{"compound": "Ba3PbSe4", "space_group": "Pm-3m", "method": "PET-OMAD-S (machine-learned potential)", "cell volume V [Å³]": 269.6, "number of atoms in the cell": 8, "volume per atom [Å³]": 33.70}
{"compound": "AlBInP3", "space_group": "Imm2", "method": "SevenNet-l3i5+D3(BJ) (machine-learned potential)", "remark": "doubtful: it relaxed to a cell whose proportions differ from the given one's by over 8%", "cell volume V (12 atoms) [Å³]": 207.3}
{"compound": "elemental lead", "space_group": "Im-3m", "method": "DFT-r2SCAN", "cell volume V (2 atoms) [Å³]": 61.94}
{"compound": "NbRu3Ti2", "space_group": "P4/mmm", "method": "SevenNet-l3i5 (machine-learned potential)", "cell volume V (Z = 1) [Å³]": 90.86}